First-principles data

[AFQMC on cohesion (with the RPA's size correction)] SrB2C2 (space group No. 140): auxiliary-field QMC cohesive energy E_coh = 6.09 eV per atom, proportion of the cohesion energy arising from correlation effects = 28 %
[AFQMC on cohesion (with the RPA's size correction)] SrWN3 (space group P1): auxiliary-field QMC cohesive energy E_coh = 5.71 eV per atom, proportion of the cohesion energy arising from correlation effects = 56 %